Calculated properties

Ta5Se2 (space group I4/mmm, #139) was studied in r²SCAN+rVV10, where its wavelength (dip in reflectance) equals 410 nm and its reflectance (dip in reflectance) equals 38 %.
Within r²SCAN+rVV10, La4P2SeBr (space group P2/m, #10) is found to have a wavelength (dip in reflectance) of 610 nm and a reflectance (dip in reflectance) of 8 %.
Within DFT-r2SCAN, InPd3Mg2Y3 (space group Amm2, #38) is found to have a wavelength (dip in reflectance) of 400 nm and a reflectance (dip in reflectance) of 40 %.
InTiHf2C (space group P4/mmm, #123) was studied in DFT-r2SCAN, where its wavelength (dip in reflectance) equals 690 nm and its reflectance (dip in reflectance) equals 40 %.
Within DFT-r2SCAN, Al4Zn3PdY2 (space group P-4m2, #115) is found to have a wavelength (dip in reflectance) of 400 nm and a reflectance (dip in reflectance) of 50 %.
Within DFT-r2SCAN, Sc4BBi2 (space group I4/mmm, #139) is found to have a wavelength (dip in reflectance) of 540 nm and a reflectance (dip in reflectance) of 39 %.
Pd3K3P2 (space group R-3m, #166) was studied in DFT-r2SCAN, where its wavelength (dip in reflectance) equals 470 nm and its reflectance (dip in reflectance) equals 14 %.
Within DFT-r2SCAN, Sn5RhLa3 (space group P-62m, #189) is found to have a wavelength (dip in reflectance) of 530 nm and a reflectance (dip in reflectance) of 49 %.
Within DFT-r2SCAN, PdCr4V5 (space group P4/mmm, #123) is found to have a wavelength (dip in reflectance) of 660 nm and a reflectance (dip in reflectance) of 50 %.
Al4Ga2Ba3 (space group C2/m, #12) was studied in DFT-r2SCAN, where its wavelength (dip in reflectance) equals 670 nm and its reflectance (dip in reflectance) equals 44 %.
NiMg2Ba (space group Cmcm, #63) was studied in DFT-r2SCAN, where its wavelength (dip in reflectance) equals 600 nm and its reflectance (dip in reflectance) equals 57 %.
Within DFT-r2SCAN, CaYGa (space group P63/mmc) is found to have a wavelength (dip in reflectance) of 450 nm and a reflectance (dip in reflectance) of 43 %.
Ca2C2I (space group P-1, #2) was studied in DFT-r2SCAN, where its wavelength (dip in reflectance) equals 580 nm and its reflectance (dip in reflectance) equals 11 %.
AlNiMg (space group Pnma, #62) was studied in DFT-r2SCAN, where its wavelength (dip in reflectance) equals 440 nm and its reflectance (dip in reflectance) equals 54 %.
Within DFT-r2SCAN, GaPtRhMg (space group F-43m, #216) is found to have a wavelength (dip in reflectance) of 440 nm and a reflectance (dip in reflectance) of 37 %.
Zn2Mo (space group Fd-3m, #227) was studied in DFT-r2SCAN, where its wavelength (dip in reflectance) equals 620 nm and its reflectance (dip in reflectance) equals 54 %.